formula  symmetry  functional  average O 1s binding energy (core-hole method) [eV]  site-to-site spread in O 1s binding energy (max − min) [eV]
tetragonal In7AuBa6O16  I-42d  r2SCAN, with a core hole  528.23  0.66
Sn2O3  R-3  r2SCAN, with a core hole  529.54  0.00